r2SCAN+U predicts that monoclinic MgMn3TiO8 (space group Cm) has a Weiss temperature of -25 K.
DFT (r2SCAN) predicts that orthorhombic CaRu2O6 (space group Pnma) has a Weiss temperature of -769 K.
r2SCAN+U+rVV10 predicts that orthorhombic ZrVO2Cl2 (space group Pmm2) has a Weiss temperature of -38 K.
r2SCAN+U gives orthorhombic Na6FeF8 (space group Immm) a Weiss temperature of -0.98 K.
r2SCAN+rVV10 gives Gd2GeAt2 (space group P-3m1) a Weiss temperature of -72 K.
r2SCAN+U gives trigonal BiCr(PO4)2 (space group P-3m1) a Weiss temperature of -37 K.
DFT (r2SCAN) gives tetragonal CrMnGa (space group I4mm) a Weiss temperature of -2820 K.
DFT (r2SCAN) gives monoclinic Na3Sc2TiS6 (space group C2/m) a Weiss temperature of -7.4 K.